Calculated properties

With r2SCAN+rVV10, we obtain for a ScPt₃(110)/CoAl₂O₄(110) junction, lattice match 2 (remark: this method failed a lab check: work of separation) an ideal work of separation (W_sep) of 1.86 J/m². Calculations on a cubic ZrO₂(111)/BP(110) junction with r2SCAN+rVV10 yield an ideal work of separation (W_sep) of 1.82 J/m², a minimum interfacial distance of 1.44 angstrom and a dipole potential step across the interface of -1.30 eV. Calculations on an Ir₄Si₅(10-1)/FeAl₆(001) junction with r2SCAN+rVV10 yield an ideal work of separation (W_sep) of 3.45 J/m², a minimum interfacial distance of 2.25 angstrom and a ΔΦ (Ir₄Si₅ relative to FeAl₆) of 0.16 eV. Calculations on P3121 Se(10-10) on P42/mnm GeO2(101) with r2SCAN+rVV10 yield an ideal work of separation (W_sep) of 0.424 J/m², a minimum interfacial distance of 2.80 angstrom and a dipole potential step across the interface of -0.838 eV. With r2SCAN+rVV10, we obtain for a V₂B₃(010)/cubic TaN(100) junction an ideal work of separation (W_sep) of 6.00 J/m², a minimum interfacial distance of 2.03 angstrom and a ΔΦ (V₂B₃ relative to TaN) of 0.774 eV. With r2SCAN+rVV10, we obtain for a Bi₄Ge₃O₁₂(110)/CaF₂(110) junction an ideal work of separation (W_sep) of 0.795 J/m², a minimum interfacial distance of 1.85 angstrom and a dipole potential step across the interface of 1.30 eV. With r2SCAN+rVV10, we obtain for Cmc21 SrBi2Ta2O9(100) on F-43m BN(100) an ideal work of separation (W_sep) of 3.72 J/m², a minimum interfacial distance of 1.43 angstrom and a dipole potential step across the interface of -2.23 eV. With r2SCAN+rVV10, we obtain for a VN(100)/ScAlN₂(100) [wurtzite (11-20)] junction (remark: this method failed a lab check: work of separation) an ideal work of separation (W_sep) of 1.79 J/m². Calculations on a MgPd(111)/HfTe₂(0001) junction with r2SCAN+rVV10 yield an ideal work of separation (W_sep) of 1.05 J/m², a minimum interfacial distance of 2.58 angstrom and a ΔΦ (MgPd relative to HfTe₂) of -0.426 eV. Calculations on a VH₂(111)/PtSe₂(0001) junction with r2SCAN+rVV10 yield an ideal work of separation (W_sep) of 0.36 J/m², a minimum interfacial distance of 2.36 angstrom and a ΔΦ (VH₂ relative to PtSe₂) of -0.38 eV. With r2SCAN+rVV10, we obtain for P4/mcc NbTe4(100) on P4/mcc TaTe4(100) an ideal work of separation (W_sep) of 0.54 J/m², a minimum interfacial distance of 2.96 angstrom and a ΔΦ (NbTe₄ relative to TaTe₄) of -0.03 eV. With r2SCAN+rVV10, we obtain for a MnAs(10-10)/α-W(110) junction an ideal work of separation (W_sep) of 3.17 J/m², a minimum interfacial distance of 2.50 angstrom and a ΔΦ (MnAs relative to W) of -0.0652 eV. Calculations on a TmAu(110)/CaB₂O₄(001) junction with r2SCAN+rVV10 (remark: this method failed a lab check: work of separation) yield an ideal work of separation (W_sep) of 0.855 J/m². With r2SCAN+rVV10, we obtain for an YGe₃(021)/ZrSiSe(001) junction an ideal work of separation (W_sep) of 0.491 J/m², a minimum interfacial distance of 2.73 angstrom and a ΔΦ (YGe₃ relative to ZrSiSe) of -0.428 eV. With r2SCAN+rVV10, we obtain for a Cu₂SiSe₃(010)/Gd₂O₃(110) junction an ideal work of separation (W_sep) of 1.57 J/m², a minimum interfacial distance of 1.65 angstrom and a dipole potential step across the interface of 3.01 eV. With r2SCAN+rVV10, we obtain for a GaSe(0001) (P6₃/mmc)/rhombohedral Al₂O₃(0001) junction an ideal work of separation (W_sep) of 0.389 J/m², a minimum interfacial distance of 2.85 angstrom and a dipole potential step across the interface of -0.476 eV. With r2SCAN+rVV10, we obtain for a Cr(110)/SiC(110) (F-43m) junction (remark: this method failed a lab check: work of separation) an ideal work of separation (W_sep) of 4.58 J/m². Calculations on a Cr(111)/CaCd₂Sb₂(0001) junction with r2SCAN+rVV10 (remark: this method failed a lab check: work of separation) yield an ideal work of separation (W_sep) of 2.02 J/m². With r2SCAN+rVV10, we obtain for a ZrMo₂(110)/HgF₂(110) junction (remark: this method failed a lab check: work of separation) an ideal work of separation (W_sep) of 5.06 J/m². With r2SCAN+rVV10, we obtain for a monoclinic Al₂O₃(100)/Bi₂MoO₆(110) junction an ideal work of separation (W_sep) of 0.60 J/m², a minimum interfacial distance of 1.92 angstrom and a dipole potential step across the interface of 0.62 eV. With r2SCAN+rVV10, we obtain for a Ca₃SiO(001)/MgF₂(110) junction an ideal work of separation (W_sep) of 0.875 J/m², a minimum interfacial distance of 2.34 angstrom and a dipole potential step across the interface of -0.855 eV. With r2SCAN+rVV10, we obtain for P212121 GeF2(011) on F-43m CdTe(110) an ideal work of separation (W_sep) of 0.212 J/m², a minimum interfacial distance of 2.45 angstrom and a dipole potential step across the interface of -0.165 eV. With r2SCAN+rVV10, we obtain for YVO₄(100) covered by W(110) (remark: the interface didn't stay intact; this method failed a lab check: a work of adhesion's change between two substrates) a separation work of 1.48 J/m², a work of adhesion (capped at twice the metal surface energy) of 1.48 J/m² and a Young contact angle θY of 128 deg. Calculations on Sb(0001) on Ta3N5(011) (pseudobrookite structure) with r2SCAN+rVV10 (remark: this method failed its lab check) yield a separation work of 0.42 J/m², a work of adhesion (capped at twice the metal surface energy) of 0.42 J/m² and a Young contact angle θY of 67 deg.